Calculated properties

r2SCAN+rVV10 with HSE06 band edges predicts that V on Ge's site in Ge2SeS [Pmc21] (site 2b at 0.5 0.36 0.25, in the growth that favours it most) (remark: further charges may be stable) has a formation energy in the -3 charge state with the Fermi level at the valence band maximum of 5.93 eV. r2SCAN+rVV10 with HSE06 band edges gives the point defect Cl_O in C13H20N2O (prilocaine) [P-1, #2] (in equilibrium with the phases into which the crystal would decompose) a formation energy in the +1 charge state with the Fermi level at the valence band maximum of 1.62 eV, a formation energy in the 0 charge state with the Fermi level at the valence band maximum of 3.27 eV and a formation energy in the -1 charge state with the Fermi level at the valence band maximum of 6.55 eV. r2SCAN with HSE06 band edges gives the point defect v_Ni in lanthanum magnesium nickel oxide La2MgNiO6 [R-3, #148] (in the growth that favours it most) (remark: further charges may be stable) a formation energy in the -4 charge state with the Fermi level at the valence band maximum of 12.38 eV. r2SCAN with HSE06 band edges gives the point defect F_O in trirutile magnesium bismuthate (site 8j at 0.31 0.31 0.33, in equilibrium with the phases into which the crystal would decompose) (remark: further charges may be stable) a formation energy in the +1 charge state with the Fermi level at the valence band maximum of -0.84 eV. r2SCAN+rVV10 with HSE06 band edges gives the point defect Se_Te in ordered ZnTe0.25Se0.75 [R3m, #160] (in the growth that favours it most) (remark: Its formation energy is below zero at every Fermi level, so either the crystal takes up this defect in bulk, or a competing phase that would limit it isn't listed) a formation energy in the +1 charge state with the Fermi level at the valence band maximum of 0.39 eV and a formation energy in the 0 charge state with the Fermi level at the valence band maximum of -0.19 eV. r2SCAN with HSE06 band edges predicts that the point defect H_i in cadmium aluminum molybdenum oxide Cd4Al6MoO16 [I-43m, #217] (in the growth that favours it most) has a formation energy in the +1 charge state with the Fermi level at the valence band maximum of -2.62 eV and a formation energy in the -1 charge state with the Fermi level at the valence band maximum of 5.75 eV. r2SCAN+rVV10 with HSE06 band edges gives Cr on Pd's site in PdGeO4 [C2/m] (in equilibrium with the phases into which the crystal would decompose) a formation energy in the +2 charge state with the Fermi level at the valence band maximum of -0.01 eV, a formation energy in the +1 charge state with the Fermi level at the valence band maximum of 0.21 eV, a formation energy in the 0 charge state with the Fermi level at the valence band maximum of 1.00 eV and a formation energy in the -1 charge state with the Fermi level at the valence band maximum of 3.08 eV. r2SCAN with HSE06 band edges predicts that the point defect H_i in titanium tin oxide TiSn9O20 [C2/m, #12] (in the growth that favours it most) (remark: further charges may be stable) has a formation energy in the +1 charge state with the Fermi level at the valence band maximum of -2.06 eV and a formation energy in the 0 charge state with the Fermi level at the valence band maximum of 0.77 eV.